Computed values

## Au4SnSb (P1)
DFT (r2SCAN) results
interband ε2 (0.5 eV): 88
interband ε2 (0.75 eV): 63
interband ε2 (1 eV): 46
interband ε2 (1.25 eV): 34
interband ε2 (1.5 eV): 33
interband ε2 (2 eV): 21

## Nb4SnB2As (P-6m2)
DFT (r2SCAN) results
interband ε2 (0.5 eV): 26
interband ε2 (0.75 eV): 30
interband ε2 (1 eV): 24
interband ε2 (1.25 eV): 30
interband ε2 (1.5 eV): 26
interband ε2 (2 eV): 19

## Zn2CaSrSi2 (P-3m1)
DFT (r2SCAN) results
interband ε2 (0.5 eV): 2.8
interband ε2 (0.75 eV): 0.12
interband ε2 (1 eV): 5.1
interband ε2 (1.25 eV): 17
interband ε2 (1.5 eV): 16
interband ε2 (2 eV): 25

## PdNiY3 (C2/m)
DFT (r2SCAN) results
interband ε2 (3 eV): 9.4
interband ε2 (5 eV): 5.7

## SnCuPdIr (F-43m)
DFT (r2SCAN) results
interband ε2 (3 eV): 9.2
interband ε2 (5 eV): 6.9

## Mo7Hf (Im-3m)
DFT (r2SCAN) results
interband ε2 (0.5 eV): 59
interband ε2 (0.75 eV): 42
interband ε2 (1 eV): 34
interband ε2 (1.25 eV): 35
interband ε2 (1.5 eV): 33
interband ε2 (2 eV): 33

## Ni3BaSi2 (P6_3/mmc)
DFT (r2SCAN) results
interband ε2 (3 eV): 7.9
interband ε2 (5 eV): 6.4

## AlZnSr (Cmce)
DFT (r2SCAN) results
interband ε2 (0.5 eV): 56
interband ε2 (0.75 eV): 48
interband ε2 (1 eV): 32
interband ε2 (1.25 eV): 28
interband ε2 (1.5 eV): 17
interband ε2 (2 eV): 4.9

## La2Ni3IrSi4 (P4mm)
DFT (r2SCAN) results
interband ε2 (3 eV): 9.5
interband ε2 (5 eV): 8.8

## Al4AgPd3La2 (P-4m2)
DFT (r2SCAN) results
interband ε2 (0.5 eV): 85
interband ε2 (0.75 eV): 47
interband ε2 (1 eV): 32
interband ε2 (1.25 eV): 25
interband ε2 (1.5 eV): 16
interband ε2 (2 eV): 11

## CaYAuSe3 (P21/m)
DFT (r2SCAN) results
interband ε2 (3 eV): 7.1
interband ε2 (5 eV): 7.3

## PdRh4Ca2As3 (P-4m2)
DFT (r2SCAN) results
interband ε2 (3 eV): 11
interband ε2 (5 eV): 5.9

## IrFeCr2 (Immm)
DFT (r2SCAN) results
interband ε2 (3 eV): 23
interband ε2 (5 eV): 8.7

## TbNi2Sb2 (P4/nmm)
DFT (r2SCAN) results
interband ε2 (0.5 eV): 55
interband ε2 (0.75 eV): 48
interband ε2 (1 eV): 27
interband ε2 (1.25 eV): 20
interband ε2 (1.5 eV): 18
interband ε2 (2 eV): 18

## HfYCa2As4 (P2/m)
DFT (r2SCAN) results
interband ε2 (3 eV): 5.3
interband ε2 (5 eV): 9.7

## double perovskite ReMgBa2O6
DFT (r2SCAN) results
interband ε2 (0.5 eV): 1.3
interband ε2 (0.75 eV): 0.18
interband ε2 (1 eV): 0.02
interband ε2 (1.25 eV): 0.00
interband ε2 (1.5 eV): 0.00
interband ε2 (2 eV): 0.00

## Al2Rh2Mg (P4/mbm)
DFT (r2SCAN) results
interband ε2 (0.5 eV): 42
interband ε2 (0.75 eV): 25
interband ε2 (1 eV): 21
interband ε2 (1.25 eV): 18
interband ε2 (1.5 eV): 15
interband ε2 (2 eV): 15

## Ir5MoTi4 (P4/mmm)
DFT (r2SCAN) results
interband ε2 (3 eV): 29
interband ε2 (5 eV): 14

## Au2YBaGe2 (P-3m1)
DFT (r2SCAN) results
interband ε2 (3 eV): 8.4
interband ε2 (5 eV): 7.8

## Sn2Pt3Ca (P6/mmm)
DFT (r2SCAN) results
interband ε2 (0.5 eV): 27
interband ε2 (0.75 eV): 28
interband ε2 (1 eV): 20
interband ε2 (1.25 eV): 23
interband ε2 (1.5 eV): 22
interband ε2 (2 eV): 15

## RuMnTaZr (P4mm)
DFT (r2SCAN) results
interband ε2 (3 eV): 26
interband ε2 (5 eV): 16

## BiPd3As (Immm)
DFT (r2SCAN) results
interband ε2 (0.5 eV): 114
interband ε2 (0.75 eV): 66
interband ε2 (1 eV): 40
interband ε2 (1.25 eV): 33
interband ε2 (1.5 eV): 25
interband ε2 (2 eV): 17

## SnLaGe (Cmcm)
DFT (r2SCAN) results
interband ε2 (0.5 eV): 49
interband ε2 (0.75 eV): 37
interband ε2 (1 eV): 37
interband ε2 (1.25 eV): 34
interband ε2 (1.5 eV): 29
interband ε2 (2 eV): 17

## CuCo2Hf3 (Cmmm)
DFT (r2SCAN) results
interband ε2 (3 eV): 15
interband ε2 (5 eV): 12

## B2 NiAl (Pm-3m)
DFT (r2SCAN) results
interband ε2 (0.5 eV): 4.2
interband ε2 (0.75 eV): 1.4
interband ε2 (1 eV): 1.2
interband ε2 (1.25 eV): 3.1
interband ε2 (1.5 eV): 3.7
interband ε2 (2 eV): 5.9

## WMoNi2 (Pm)
DFT (r2SCAN) results
interband ε2 (0.5 eV): 76
interband ε2 (0.75 eV): 61
interband ε2 (1 eV): 45
interband ε2 (1.25 eV): 37
interband ε2 (1.5 eV): 33
interband ε2 (2 eV): 30

## YPtCu (Cmcm)
DFT (r2SCAN) results
interband ε2 (0.5 eV): 87
interband ε2 (0.75 eV): 64
interband ε2 (1 eV): 37
interband ε2 (1.25 eV): 22
interband ε2 (1.5 eV): 16
interband ε2 (2 eV): 12

## Zr2IrGa2 (P4/mnc)
DFT (r2SCAN) results
interband ε2 (3 eV): 17
interband ε2 (5 eV): 10

## MgInGe (P-62m)
DFT (r2SCAN) results
interband ε2 (0.5 eV): 59
interband ε2 (0.75 eV): 48
interband ε2 (1 eV): 36
interband ε2 (1.25 eV): 36
interband ε2 (1.5 eV): 46
interband ε2 (2 eV): 44

## Au6ZrY2 (C2/m)
DFT (r2SCAN) results
interband ε2 (0.5 eV): 93
interband ε2 (0.75 eV): 47
interband ε2 (1 eV): 29
interband ε2 (1.25 eV): 19
interband ε2 (1.5 eV): 16
interband ε2 (2 eV): 17

## Hf2Ir5GaB2 (P4/mbm)
DFT (r2SCAN) results
interband ε2 (0.5 eV): 26
interband ε2 (0.75 eV): 23
interband ε2 (1 eV): 16
interband ε2 (1.25 eV): 13
interband ε2 (1.5 eV): 14
interband ε2 (2 eV): 13

## CoYC2 (Cmcm)
DFT (r2SCAN) results
interband ε2 (3 eV): 11
interband ε2 (5 eV): 7.8